Sc5Ge3 in P63/mcm / revPBE / volume of the unit cell (16 atoms) 331.4 Å³ / volume per atom 20.71 Å³
Ru3P2 in P-3m1 / PBEsol / conventional cell volume 67.55 Å³ / number of atoms in the cell 5